Crystal  Symmetry  observed  Method  Result
AgTi₂C  P6₃/mmc, hexagonal  -  r2SCAN  shear modulus 64.2 GPa; Young's modulus 166 GPa; Poisson ratio 0.29; density 6.34 g/cm³; hydrostatic bulk modulus 131 GPa; universal anisotropy index 1.4
GaNiV₄C₂  P-6m2, hexagonal  -  r2SCAN  shear modulus 114 GPa; Young's modulus 290 GPa; Poisson ratio 0.27; density 6.57 g/cm³; hydrostatic bulk modulus 209 GPa; universal anisotropy index 0.02
Zn₅Ag₅Mg₂  C2/m, monoclinic  -  r2SCAN+rVV10  shear modulus 32 GPa; Young's modulus 87 GPa
SCBO  I4/mcm, tetragonal  SrCu2(BO3)2 (tetragonal, I-42m): density 4.1 g/cm³  r2SCAN  shear modulus 33.1 GPa; Young's modulus 88.0 GPa; Poisson ratio 0.33; density 4.08 g/cm³; hydrostatic bulk modulus 58.6 GPa; universal anisotropy index 18
Ga₂Au₃Ca₂  Cmcm, orthorhombic  -  r2SCAN  shear modulus 21 GPa; Young's modulus 58 GPa
LiVF3  R3c  -  r2SCAN+U  shear modulus 32 GPa; Young's modulus 84 GPa
rokühnite (FeCl₂·2H₂O)  -  density 2.358 g/cm³  r2SCAN+U+rVV10  shear modulus 10.7 GPa; Young's modulus 28.7 GPa; Poisson ratio 0.34; density 2.48 g/cm³; hydrostatic bulk modulus 25.7 GPa; universal anisotropy index 2.4
Sc₄Ge₂N  I4/mmm, tetragonal  -  r2SCAN  shear modulus 63.4 GPa; Young's modulus 158 GPa; Poisson ratio 0.25; density 4.40 g/cm³; hydrostatic bulk modulus 105 GPa; universal anisotropy index 0.37